Computed values

Formula & Space group & Theory & Result \\
\hline
Y$_{6}$C$_{2}$PS$_{3}$ & C2/m & DFT-r2SCAN & C11 204 GPa; C12 51.2 GPa; C13 57.4 GPa; C22 204 GPa; C23 56.8 GPa; C33 186 GPa \\
CdZnS2 & Pmc21 & DFT-r2SCAN & max. polar LO freq. 333 cm^-1 \\